When conduction electrons in monoclinic Pb₃GeO₅ (P2₁) is calculated with r2SCAN with spin–orbit coupling, the thermoelectric power (TEP) at 300 K with doping of 1e+18 per cubic centimetre is -492 μV/K, the thermoelectric power (TEP) at 300 K with doping of 1e+19 per cubic centimetre is -295 μV/K, the thermoelectric power (TEP) at 300 K with doping of 1e+20 per cubic centimetre is -117 μV/K and the thermoelectric power (TEP) at 300 K with doping of 1e+21 per cubic centimetre is -38 μV/K.

We ran r2SCAN+rVV10 with HSE06 band edges on the CaCN₂(11-20)/SrMg₂Bi₂(0001) heterojunction and found that its hole barrier from CaCN₂ into SrMg₂Bi₂ is -3.28 eV and its electron barrier from SrMg₂Bi₂ into CaCN₂ is 1.01 eV.

We ran DFT-r2SCAN on Rh4In3Al (P4/mmm) and found that its average Bader volume of Rh is 18.8 Å3, its average Bader volume of In is 14.8 Å3 and its average Bader volume of Al is 5.6 Å3.

We ran DFT-r2SCAN on tetragonal Ga₃Pt₄TaCa₂ (P-4m2) and found that its reflectance trough wavelength is 740 nm and its reflectivity at the bottom of the spectral dip is 54 %.

When tetragonal VTiPb₂O₆ (I4mm) is calculated with r2SCAN+U shifted to the HSE06 gap, the static refractive index n(0) is 2.26, the ε_∞ is 5.09, the refractive index n (λ = 589 nm) is 2.33, the optical birefringence (λ → ∞) is 0.082, the 589 nm birefringence is 0.082 and the constringence is 25.

We ran r2SCAN+rVV10 with HSE06 band edges on the GdSb(100)/BaCl₂(100) contact (remark: this method failed a lab check: a barrier's change between two metals on one substrate; 4f levels left out) and found that its φ_Bn is 1.75 eV and its φ_Bp is 4.50 eV.

We ran PBE0 on Al2CrN3 (C2/m) and found that its volume per atom is 8.5 Å3/atom.

When defect chalcopyrite Ga₂HgSe₄ is calculated with r2SCAN+rVV10 and r2SCAN, the Froehlich coupling parameter of the electron polaron is 0.516, the conduction-band polaron binding energy is 10 meV, the polaron mass for electrons is 0.15 m0, the Fröhlich polaron coupling constant for holes is 1.01, the binding energy of the hole polaron is 20 meV and the m_pol (holes) is 0.71 m0.

When rhombohedral Zn₂Au₂Pd₃ (R-3m) is calculated with DFT-r2SCAN, the volume per atom is 16.1 Å3/atom.

When (SiO₂)₀.₅₂₉(Al₂O₃)₀.₂₅₇(Y₂O₃)₀.₂₁₃ glass is calculated with r2SCAN+rVV10 (remark: a learned potential made the glass), the high-frequency dielectric constant is 2.89 and the relative permittivity ε_r (static) is 9.28.

We ran HSE12 on tetragonal Ga₃P₂As (P-4m2) and found that its computed smallest direct gap is 2.373 eV.

We ran rVV10 on tetragonal CO₂ (P4₂/mnm) (pressurized to 1 GPa) and found that its computed smallest direct gap is 6.798 eV.

We ran DFT-r2SCAN on hexagonal FeHf₆Si₂ (P-62m) and found that its Fe magnetic moment is 1.81 μB.

When trigonal Co₉FeIn₂N₃ (P-3m1) is calculated with revTPSS, the net magnetic moment μ is 0.92 μB per atom.

When Ce8ThC9 (I4/mmm) is calculated with DFT-r2SCAN, the modulus of elasticity in shear is 46 GPa and the tensile modulus is 123 GPa.

When trigonal IrLaSbO₆ (P312) is calculated with DFT-r2SCAN, the m_h (∥ ab) is 2.9 m0 and the hole effective mass along the c axis is 4.2 m0.

When the monoclinic CuBiO₂ (001) surface (P2₁/m) (O-terminated, with Bi beneath) is calculated with r2SCAN+rVV10, the vertical relaxation of surface oxygen (negative towards the centre of the slab) is -0.01 Å.

We ran r2SCAN with HSE06 band edges on a hydrogen interstitial in β-RuP₄ (P-1) and found that its (+1/-1) charge transition level above the VBM is 1.25 eV and its (+1/-1) charge transition level below the CBM is 0.67 eV.

When tetragonal Cu₂Pd₃Ni (P4/mmm) is calculated with DFT-PBEsol, the bulk modulus B is 193 GPa.

When p-type conduction in orthorhombic CuCaAsO₄ (Imma) is calculated with HSE06 with spin–orbit coupling, the thermoelectric power (TEP) at 900 K with doping of 1e+18 per cubic centimetre is 719 μV/K, the thermoelectric power (TEP) at 900 K with doping of 1e+19 per cubic centimetre is 521 μV/K, the thermoelectric power (TEP) at 900 K with doping of 1e+20 per cubic centimetre is 325 μV/K and the thermoelectric power (TEP) at 900 K with doping of 1e+21 per cubic centimetre is 141 μV/K.

We ran DFT-r2SCAN on orthorhombic Na₂KP (Pmmn) (under biaxial strain of +0.75% in the (001) plane) and found that its wavenumber of the lowest-lying optical phonon at the Brillouin zone centre (negative if imaginary) is 52.38 1/cm.

When Si₀.₆₁Al₀.₂₄Ca₀.₁₅O₁.₃₅N₀.₂₆ glass is calculated with r2SCAN+rVV10 (remark: a learned potential made the glass), the specific mass is 2.64 g/cm^3.

When rhombohedral Sn₂NaKCl₆ (R3) is calculated with DFT-r2SCAN, the length of lattice vector a is 7.695 Å, the c is 18.90 Å, the volumetric mass density is 2.633 g/cm^3 and the mean nearest-neighbour (NN) spacing is 2.665 Å.

When rhombohedral CdK₃CsAsP (R3m) is calculated with DFT-HSE06, the computed energy band gap is 1.25 eV.

We ran HSE06 with spin–orbit coupling on conduction electrons in orthorhombic LaS₂ (Pnma) and found that its thermoelectric power (TEP) at 300 K with doping of 1e+18 per cubic centimetre is -374 μV/K, its thermoelectric power (TEP) at 300 K with doping of 1e+19 per cubic centimetre is -187 μV/K and its thermoelectric power (TEP) at 300 K with doping of 1e+20 per cubic centimetre is -54 μV/K.

When tetragonal Ru₂Sc₃BaGe (P4/nmm) is calculated with DFT-r2SCAN, the heat of formation is -0.69 eV per atom.

When tetragonal Zn₂K₂RbF₇ (I4/mmm) is calculated with r2SCAN shifted to the HSE06 gap, the static refractive index n(0) is 1.47, the ε_∞ is 2.15, the refractive index n (λ = 589 nm) is 1.47, the optical birefringence (λ → ∞) is 0.001, the 589 nm birefringence is 0.001 and the constringence is 95.

When a configurationally random alloy of Cr₀.₇₅Ta₀.₂₅B₂ (P6/mmm) is calculated with DFT-r2SCAN, the enthalpy of mixing is 9.3 meV per atom, the ΔH_mix/[x(1 − x)] is 0.148 eV per shared site, the volumetric mass density is 7.11 g/cm^3 and the excess volume over the linear Vegard interpolation between end members is 1.3 %.

When monoclinic Al₃Te₂Se (C2/m) is calculated with DFT (LDA) (remark: doubtful: the cell and its end members may not have kept one structure), the ΔE_mix vs. Fm-3m AlTe and Fm-3m AlSe is 15.74 meV per atom.

We ran DFT-r2SCAN on monoclinic La₂TlK₃O₆ (C2/m) and found that its E_hull is 40 meV per atom, its E_coh per atom is 4.73 eV per atom, its volumetric mass density is 5.45 g/cm^3 and its SOC-corrected formation energy is -2.257 eV per atom.

When trigonal CrAu₂O₂ (P-3m1) ((0001) in-plane biaxial strain of +1%, no out-of-plane cell relaxation) is calculated with PBEsol+DMFT, the largest persistent d-electron local moment in the paramagnet is 2.846 μB and the largest instantaneous d-electron local moment is 3.020 μB.

When the CaMg₂Sb₂(0001)/trigonal SiO₂(10-11) heterojunction, coincidence cell 3 is calculated with r2SCAN+rVV10 with HSE06 band edges, the hole barrier from CaMg₂Sb₂ into SiO₂ is 4.65 eV and the electron barrier from SiO₂ into CaMg₂Sb₂ is -2.04 eV.